Simulation summary

[r2SCAN with HSE06 band edges] Li8Ta2O9 (P-1, no. 2), Mg_Li center, Wyck. 2i, x/a = 0.29, y/b = 0.63, z/c = 0.05 (remark: further charges may be stable): number of unpaired electrons in the +1 charge state = 0.00, number of unpaired electrons in the 0 charge state = 1
[GFN1-xTB (tight binding)] Ge3Si6C (Cm, no. 8), +3% [001] uniaxial strain: volume = 20.8 Å³ per atom
[r2SCAN] LiSr2CuAs2 (P-6m2, no. 187): in-plane (ab) electron effective mass = 0.41 mₑ, effective electron mass in the c direction = 2.9 mₑ
[r2SCAN] CaBeGe (P-6m2, no. 187): net magnetic moment μ = 0.00 Bohr magnetons per atom